Compound; Symmetry; Theory; Result
NbRh6Sn; P4/mmm; r2SCAN meta-GGA; "hull distance 0.0 meV/atom; energy of cohesion 5.75 eV/atom; total DOS at the Fermi energy 0.54 per eV per atom; unrenormalized Sommerfeld coefficient γ0 10.08 mJ/(mol K²); mass per unit volume 11.64 g/cm³; formation energy per atom including spin-orbit coupling -0.451 eV/atom"
SrCoP; P4/nmm; r²SCAN+rVV10; "hull distance 79 meV/atom; energy of cohesion 4.30 eV/atom; total DOS at the Fermi energy 0.41 per eV per atom; unrenormalized Sommerfeld coefficient γ0 2.88 mJ/(mol K²); mass per unit volume 4.54 g/cm³"
GdPtGe2; Immm; r2SCAN meta-GGA; "hull distance 0.0 meV/atom; energy of cohesion 5.29 eV/atom; total DOS at the Fermi energy 0.27 per eV per atom; unrenormalized Sommerfeld coefficient γ0 2.56 mJ/(mol K²); mass per unit volume 10.57 g/cm³; formation energy per atom including spin-orbit coupling -0.918 eV/atom"
MgZr6Zn; Pm-3; r2SCAN meta-GGA; "hull distance 90 meV/atom; energy of cohesion 4.66 eV/atom; total DOS at the Fermi energy 1.07 per eV per atom; unrenormalized Sommerfeld coefficient γ0 20.16 mJ/(mol K²); mass per unit volume 6.12 g/cm³"
Y7Ir2Se2; Imm2; r2SCAN meta-GGA; "hull distance 13 meV/atom; energy of cohesion 5.54 eV/atom; total DOS at the Fermi energy 0.54 per eV per atom; unrenormalized Sommerfeld coefficient γ0 14.1 mJ/(mol K²); mass per unit volume 7.00 g/cm³; formation energy per atom including spin-orbit coupling -1.157 eV/atom"
Hf4CoCuP2; Pm; r2SCAN meta-GGA; "hull distance 16 meV/atom; energy of cohesion 6.00 eV/atom; total DOS at the Fermi energy 0.48 per eV per atom; unrenormalized Sommerfeld coefficient γ0 9.12 mJ/(mol K²); mass per unit volume 11.48 g/cm³; formation energy per atom including spin-orbit coupling -0.899 eV/atom"
SrMg3Cu2; P6/mmm; r2SCAN meta-GGA; "hull distance 88 meV/atom; energy of cohesion 2.48 eV/atom; total DOS at the Fermi energy 0.49 per eV per atom; unrenormalized Sommerfeld coefficient γ0 6.96 mJ/(mol K²); mass per unit volume 3.61 g/cm³"
NiZn13; C2/m; r2SCAN meta-GGA; "hull distance 9 meV/atom; energy of cohesion 1.77 eV/atom; total DOS at the Fermi energy 0.19 per eV per atom; unrenormalized Sommerfeld coefficient γ0 6.3 mJ/(mol K²); mass per unit volume 7.78 g/cm³"
Zr6PTe2; P-62m; r2SCAN meta-GGA; "hull distance 59 meV/atom; energy of cohesion 5.52 eV/atom; total DOS at the Fermi energy 1.10 per eV per atom; unrenormalized Sommerfeld coefficient γ0 23.31 mJ/(mol K²); mass per unit volume 7.26 g/cm³; formation energy per atom including spin-orbit coupling -0.842 eV/atom"
SrCoNi2; R-3m; r2SCAN meta-GGA; "hull distance 50 meV/atom; energy of cohesion 3.95 eV/atom; total DOS at the Fermi energy 0.99 per eV per atom; unrenormalized Sommerfeld coefficient γ0 9.28 mJ/(mol K²); mass per unit volume 5.90 g/cm³"
SrAgZn2Sn; Imm2; r2SCAN meta-GGA; "hull distance 78 meV/atom; energy of cohesion 2.49 eV/atom; total DOS at the Fermi energy 0.37 per eV per atom; unrenormalized Sommerfeld coefficient γ0 4.30 mJ/(mol K²); mass per unit volume 6.48 g/cm³; formation energy per atom including spin-orbit coupling -0.317 eV/atom"
BaSrAuGe2Si; Fmmm; r2SCAN meta-GGA; "hull distance 8 meV/atom; energy of cohesion 3.99 eV/atom; total DOS at the Fermi energy 0.15 per eV per atom; unrenormalized Sommerfeld coefficient γ0 2.10 mJ/(mol K²); mass per unit volume 6.35 g/cm³; formation energy per atom including spin-orbit coupling -0.718 eV/atom"
MnCu6Ge2; C2/m; r2SCAN meta-GGA; "hull distance 95 meV/atom; energy of cohesion 3.76 eV/atom; total DOS at the Fermi energy 0.32 per eV per atom; unrenormalized Sommerfeld coefficient γ0 6.75 mJ/(mol K²); mass per unit volume 8.20 g/cm³"
Mg2Pt3Al; P-3m1; r2SCAN meta-GGA; "hull distance 43 meV/atom; energy of cohesion 4.96 eV/atom; total DOS at the Fermi energy 0.37 per eV per atom; unrenormalized Sommerfeld coefficient γ0 5.16 mJ/(mol K²); mass per unit volume 12.17 g/cm³; formation energy per atom including spin-orbit coupling -0.913 eV/atom"
ScPd9Au2; P4/mmm; r2SCAN meta-GGA; "hull distance 13 meV/atom; energy of cohesion 4.32 eV/atom; total DOS at the Fermi energy 0.91 per eV per atom; unrenormalized Sommerfeld coefficient γ0 25.7 mJ/(mol K²); mass per unit volume 12.4 g/cm³; formation energy per atom including spin-orbit coupling -0.342 eV/atom"
Ce2AuS4; C2/m; r²SCAN+rVV10; "hull distance 59 meV/atom; energy of cohesion 5.27 eV/atom; total DOS at the Fermi energy 1.07 per eV per atom; unrenormalized Sommerfeld coefficient γ0 17.64 mJ/(mol K²); mass per unit volume 5.68 g/cm³; formation energy per atom including spin-orbit coupling -1.723 eV/atom"
TlCa3I8; R-3m; r²SCAN+rVV10; "hull distance 38 meV/atom; energy of cohesion 3.19 eV/atom; total DOS at the Fermi energy 0.33 per eV per atom; unrenormalized Sommerfeld coefficient γ0 9.2 mJ/(mol K²); mass per unit volume 4.59 g/cm³; formation energy per atom including spin-orbit coupling -1.452 eV/atom"
Ti3Ta3B4; Amm2; r2SCAN meta-GGA; "hull distance 27 meV/atom; energy of cohesion 6.97 eV/atom; total DOS at the Fermi energy 0.78 per eV per atom; unrenormalized Sommerfeld coefficient γ0 18.3 mJ/(mol K²); mass per unit volume 10.05 g/cm³; formation energy per atom including spin-orbit coupling -0.705 eV/atom"
Sc3Ni8Rh; R3m; r2SCAN meta-GGA; "hull distance 34 meV/atom; energy of cohesion 4.98 eV/atom; total DOS at the Fermi energy 0.82 per eV per atom; unrenormalized Sommerfeld coefficient γ0 23.3 mJ/(mol K²); mass per unit volume 7.55 g/cm³"
YbNi2Si2; I4/mmm; r2SCAN meta-GGA; "hull distance 0.0 meV/atom; energy of cohesion 4.91 eV/atom; total DOS at the Fermi energy 1.10 per eV per atom; unrenormalized Sommerfeld coefficient γ0 12.90 mJ/(mol K²); mass per unit volume 7.85 g/cm³; formation energy per atom including spin-orbit coupling -0.787 eV/atom"
BaSr2CaPt; P4/mmm; r2SCAN meta-GGA; "hull distance 67 meV/atom; energy of cohesion 3.11 eV/atom; total DOS at the Fermi energy 0.65 per eV per atom; unrenormalized Sommerfeld coefficient γ0 7.70 mJ/(mol K²); mass per unit volume 4.02 g/cm³; formation energy per atom including spin-orbit coupling -0.397 eV/atom"
MnFe7; I4/mmm; r2SCAN meta-GGA; "hull distance 59 meV/atom; energy of cohesion 4.43 eV/atom; total DOS at the Fermi energy 0.66 per eV per atom; unrenormalized Sommerfeld coefficient γ0 12.40 mJ/(mol K²); mass per unit volume 7.59 g/cm³"
Mg2Cu3P; P63/mmc; r2SCAN meta-GGA; "hull distance 118 meV/atom; energy of cohesion 3.34 eV/atom; total DOS at the Fermi energy 0.18 per eV per atom; unrenormalized Sommerfeld coefficient γ0 2.58 mJ/(mol K²); mass per unit volume 5.41 g/cm³"
Sr4RhTi3O12; C2/m; r2SCAN meta-GGA; "hull distance 3 meV/atom; energy of cohesion 6.09 eV/atom; total DOS at the Fermi energy 0.27 per eV per atom; unrenormalized Sommerfeld coefficient γ0 13.0 mJ/(mol K²); mass per unit volume 5.49 g/cm³"
Y2InS; R3m; r²SCAN+rVV10; "hull distance 84 meV/atom; energy of cohesion 4.99 eV/atom; total DOS at the Fermi energy 0.52 per eV per atom; unrenormalized Sommerfeld coefficient γ0 4.88 mJ/(mol K²); mass per unit volume 5.40 g/cm³"
Cs3Pu2ZrSe6; C2/m; r²SCAN+rVV10; "hull distance 28 meV/atom; energy of cohesion 4.40 eV/atom; total DOS at the Fermi energy 0.51 per eV per atom; unrenormalized Sommerfeld coefficient γ0 14.5 mJ/(mol K²); mass per unit volume 6.29 g/cm³; formation energy per atom including spin-orbit coupling -1.718 eV/atom"
SrY2Al9; R-3m; r2SCAN meta-GGA; "hull distance 43 meV/atom; energy of cohesion 3.90 eV/atom; total DOS at the Fermi energy 0.36 per eV per atom; unrenormalized Sommerfeld coefficient γ0 10.1 mJ/(mol K²); mass per unit volume 3.48 g/cm³"
ScPd2Zn10; Fmmm; r2SCAN meta-GGA; "hull distance 76 meV/atom; energy of cohesion 2.35 eV/atom; total DOS at the Fermi energy 0.41 per eV per atom; unrenormalized Sommerfeld coefficient γ0 12.7 mJ/(mol K²); mass per unit volume 7.69 g/cm³"
Ca2Ni4Ga3Si; P-4m2; r2SCAN meta-GGA; "hull distance 69 meV/atom; energy of cohesion 4.07 eV/atom; total DOS at the Fermi energy 0.54 per eV per atom; unrenormalized Sommerfeld coefficient γ0 12.8 mJ/(mol K²); mass per unit volume 5.72 g/cm³"
Ru2Ga; I4/mmm; r2SCAN meta-GGA; "hull distance 65 meV/atom; energy of cohesion 5.30 eV/atom; total DOS at the Fermi energy 0.65 per eV per atom; unrenormalized Sommerfeld coefficient γ0 4.56 mJ/(mol K²); mass per unit volume 10.92 g/cm³"
Zr2AlSi; Amm2; r2SCAN meta-GGA; "hull distance 25 meV/atom; energy of cohesion 5.69 eV/atom; total DOS at the Fermi energy 0.48 per eV per atom; unrenormalized Sommerfeld coefficient γ0 4.56 mJ/(mol K²); mass per unit volume 5.25 g/cm³"
Ba2Cu3O4I2; I4/mmm; r2SCAN meta-GGA; "hull distance 36 meV/atom; energy of cohesion 4.21 eV/atom; total DOS at the Fermi energy 0.14 per eV per atom; unrenormalized Sommerfeld coefficient γ0 3.6 mJ/(mol K²); mass per unit volume 5.23 g/cm³; formation energy per atom including spin-orbit coupling -1.510 eV/atom"